Calculations on intermetallic LaScNi4Ga2 (space group P-6m2, #187) with r²SCAN yield an ε2^inter(0.5 eV) of 84, an ε2^inter(0.75 eV) of 35, an ε2^inter(1 eV) of 26, an ε2^inter(1.25 eV) of 21, an ε2^inter(1.5 eV) of 18 and an ε2^inter(2 eV) of 16.

Calculations on intermetallic La2IrPd3Al4 (space group P-4m2, #115) with r²SCAN yield an ε2^inter(3 eV) of 7.1 and an ε2^inter(5 eV) of 6.5.

Calculations on Ta3GeB (space group Cmcm) with r²SCAN yield an ε2^inter(3 eV) of 15 and an ε2^inter(5 eV) of 11.

Calculations on intermetallic KAu5 (space group P6/mmm, #191) with r²SCAN yield an ε2^inter(3 eV) of 9.2 and an ε2^inter(5 eV) of 4.4.

Calculations on Pt2ZnAl2 (space group P-3m1) with r²SCAN yield an ε2^inter(3 eV) of 10 and an ε2^inter(5 eV) of 6.8.

Calculations on intermetallic ScPd4Al3 (space group R-3m, #166) with r²SCAN yield an ε2^inter(3 eV) of 8.5 and an ε2^inter(5 eV) of 7.2.

With r²SCAN, we obtain for Ti4CoNiP2 (space group Pm) an ε2^inter(0.5 eV) of 60, an ε2^inter(0.75 eV) of 50, an ε2^inter(1 eV) of 38, an ε2^inter(1.25 eV) of 26, an ε2^inter(1.5 eV) of 24 and an ε2^inter(2 eV) of 19.

With r²SCAN, we obtain for intermetallic YPt5 (space group P6/mmm, #191) an ε2^inter(0.5 eV) of 66, an ε2^inter(0.75 eV) of 50, an ε2^inter(1 eV) of 54, an ε2^inter(1.25 eV) of 37, an ε2^inter(1.5 eV) of 28 and an ε2^inter(2 eV) of 22.

With r²SCAN, we obtain for intermetallic MgPd5Cu2 (space group I4/mmm, #139) an ε2^inter(3 eV) of 10 and an ε2^inter(5 eV) of 5.8.

With r²SCAN, we obtain for intermetallic SrCa2Al6 (space group P6/mmm, #191) an ε2^inter(3 eV) of 14 and an ε2^inter(5 eV) of 4.1.

Calculations on Pd13S3 (space group Fd-3m) with r²SCAN yield an ε2^inter(0.5 eV) of 94, an ε2^inter(0.75 eV) of 57, an ε2^inter(1 eV) of 46, an ε2^inter(1.25 eV) of 33, an ε2^inter(1.5 eV) of 22 and an ε2^inter(2 eV) of 18.

Calculations on La3Ni4As4 (lanthanum nickel arsenide) (space group Immm, #71) with r²SCAN yield an ε2^inter(0.5 eV) of 47, an ε2^inter(0.75 eV) of 37, an ε2^inter(1 eV) of 22, an ε2^inter(1.25 eV) of 21, an ε2^inter(1.5 eV) of 20 and an ε2^inter(2 eV) of 13.